rhombohedral Y<sub>2</sub>Se<sub>3</sub> (space group R-3c, #167), on the lattice of Sc2Se3
functional: GGA-PBEsol
remark: without LO-TO splitting
highest zone-center phonon frequency: 278 cm⁻¹